Ba2Zn3Al4Sn (space group P-4m2) was studied in r2SCAN, where its interband ε2 at 0.5 eV equals 59, its interband ε2 at 0.75 eV equals 37, its interband ε2 at 1 eV equals 20, its interband ε2 at 1.25 eV equals 17, its interband ε2 at 1.5 eV equals 21 and its interband ε2 at 2 eV equals 25.

Within r2SCAN+U, Mg14MnO16V (space group P4/mmm) is found to have a bulk modulus B0 of 167 GPa.

Ba2Co4Nd2O11 (space group P2/m) was studied in HSE06 (remark: 4f moments left out), where its max. abs. magnetic moment per Co atom (within atomic spheres) equals 2.76 Bohr magnetons and its max. abs. magnetic moment per O atom (within atomic spheres) equals 0.15 Bohr magnetons.

Ba2Ag4Sn3Bi (space group P-4m2) was studied in GAM, where its enthalpy of formation equals -0.16 eV per atom.

Within r2SCAN, Au5Cu3 (space group I4mm) is found to have a volumetric mass density of 15.88 g/cm3, a ⟨dNN⟩ of 2.675 Å, a lattice parameter a of 4.008 Å and a cell parameter along the c axis of 15.30 Å.

CaO4Y (space group Cm) was studied in r2SCAN, where its band gap pressure coefficient equals -46.5 meV/GPa, its theoretical volume deformation potential of the band gap aV equals 3.77 eV, its theoretical derivative of the smallest direct gap with respect to ln V equals 1.88 eV, its normalized volume derivative of the magnetic moment, (V/M)(dM/dV) equals 0.20 and its K equals 81.1 GPa.

Within r2SCAN, FeTi3 (space group Immm) is found to have a bulk modulus B0 of 120 GPa.

GeP4SnZn2 (space group I-4) was studied in PBEsol, where its wavenumber of the lowest-lying optical phonon at the Brillouin zone centre (negative if imaginary) equals 85.70 cm-1, its Tr(κL)/3 at room temperature equals 32.13 W/mK, its κL perpendicular to c at room temperature equals 32.13 W/mK, its phonon thermal conductivity along the c-axis at room temperature equals 32.14 W/mK and its isotropic average of the lattice thermal conductivity tensor at room temperature in the absence of isotopic disorder equals 36.17 W/mK.

AuCRhSr2 (space group P4/mmm) was studied in r2SCAN, where its reflectance at 450 nm equals 38 %, its reflectance at 550 nm equals 51 %, its reflectance at 633 nm equals 51 % and its reflectance at 650 nm equals 51 %.

Cl2F4SeTl2 (space group I4/mmm) was studied in r2SCAN, where its average Bader charge of Tl equals 0.86 e, its average Bader charge of Se equals 1.99 e, its average Bader charge of Cl equals -0.48 e and its average Bader charge of F equals -0.69 e.

Within HSE06, the V_{O}–V_{Si} center in zircon-type O4SiZr (remark: v_O–v_Si can rearrange into a lower defect; shallow levels aren't counted) is found to have a lowest stable charge state q_min of -3 e.

AsBaO6Sb (space group P312) was studied in r2SCAN (remark: signs depend on the cell's orientation), where its piezoelectric strain coefficient d14 equals -4.2 pC/N and its piezoelectric strain coefficient d22 equals 2.5 pC/N.

Ga3InSb4 (space group P-43m) was studied in r2SCAN+rVV10, where its average atomic basin volume of indium from Bader analysis equals 26.5 Å3, its average atomic basin volume of gallium from Bader analysis equals 21.0 Å3 and its average atomic basin volume of antimony from Bader analysis equals 37.5 Å3.

Within r2SCAN, Nb2Ir9Cu (space group P4/mmm) is found to have an enthalpy of formation of -0.40 eV per atom.

BiClSe (space group Pnma) was studied in r2SCAN + SOC, where its spin-orbit-induced spin splitting in the valence band equals 0.00 meV, its VB spin-splitting coefficient α equals 0.00 eV Å, its spin-splitting energy ΔE (CB) equals 0.00 meV and its linear spin-splitting coefficient of the conduction band equals 0.00 eV Å.

Hf3PtS3Se5 (space group P3m1) (-1% biaxial strain in the (0001) plane) was studied in rVV10, where its wavenumber of the lowest-lying optical phonon at the Brillouin zone centre (negative if imaginary) equals 16.52 cm-1.